With r²SCAN+SOC, we obtain for SrSc2S4 (Pnma) an undoped Seebeck coefficient at 900 K of -209 uV/K.
Calculations on orthorhombic inverse perovskite Ca3GeO (Pnma) with HSE06+SOC yield an undoped Seebeck coefficient at 900 K of 21 uV/K.
Calculations on TaTe4 (P4/mcc) with HSE06+SOC yield an undoped Seebeck coefficient at room temperature of -4 uV/K, an undoped Seebeck coefficient at 600 K of -8 uV/K and an undoped Seebeck coefficient at 900 K of -11 uV/K.
Calculations on lautite (CuAsS) with r²SCAN+SOC (remark: The undoped crystal's own electrons and holes change the coefficient by 10 μV/K or more up to 10¹⁹ per cm³ at 300 K, up to 10²⁰ at 600 K and up to 10²⁰ at 900 K, and the second set's often at heavier doping and lower temperature too. Those values, of which some even have their sign reversed, hang on the overlap, and on giving electrons and holes the same relaxation time. r2SCAN can close a real gap. HSE06 gives these bands a gap of 0.57 eV) yield a Seebeck tensor component Scc at room temperature without doping of 15 uV/K, a Seebeck tensor component Scc at 600 K without doping of 60 uV/K and a Seebeck tensor component Scc at 900 K without doping of 94 uV/K.
Calculations on CuGaSnSe4 (I-4) with HSE06+SOC yield a thermoelectric power of the undoped crystal parallel to the a axis at 900 K of -458 uV/K and a Seebeck tensor component Scc at 900 K without doping of -237 uV/K.
Calculations on ZrSeS (P3m1) with HSE06+SOC yield a thermoelectric power of the undoped crystal parallel to the a axis at 900 K of -82 uV/K, a Seebeck tensor component Scc at 600 K without doping of 566 uV/K and a Seebeck tensor component Scc at 900 K without doping of 515 uV/K.
Calculations on PtN2 (Pa-3) with r²SCAN+SOC yield an undoped Seebeck coefficient at 900 K of 381 uV/K.
Calculations on half-Heusler TiCoSb (F-43m) with HSE06+SOC yield an undoped Seebeck coefficient at 900 K of 78 uV/K.
With HSE06+SOC, we obtain for Ca2ZnN2 (I4/mmm) an undoped Seebeck coefficient at 900 K of 34 uV/K.
Calculations on ordered In0.25Ga0.75As (P-43m) with HSE06+SOC yield an undoped Seebeck coefficient at 600 K of -545 uV/K and an undoped Seebeck coefficient at 900 K of -348 uV/K.
Calculations on CaMg2SbAs (P3m1) with r²SCAN+SOC (remark: The undoped crystal's own electrons and holes change the coefficient by 10 μV/K or more up to 10¹⁸ per cm³ at 900 K, and the second set's often at heavier doping and lower temperature too. Those values hang on the gap, and on giving electrons and holes the same relaxation time. r2SCAN usually makes a gap too narrow. HSE06 gives these bands a gap of 1.36 eV) yield a thermoelectric power of the undoped crystal parallel to the a axis at 600 K of -342 uV/K, a thermoelectric power of the undoped crystal parallel to the a axis at 900 K of -292 uV/K, a Seebeck tensor component Scc at 600 K without doping of 484 uV/K and a Seebeck tensor component Scc at 900 K without doping of 280 uV/K.
With HSE06+SOC, we obtain for YZnSn (P6_3/mmc) a thermoelectric power of the undoped crystal parallel to the a axis at 600 K of -14 uV/K, a thermoelectric power of the undoped crystal parallel to the a axis at 900 K of -18 uV/K and a Seebeck tensor component Scc at 900 K without doping of -56 uV/K.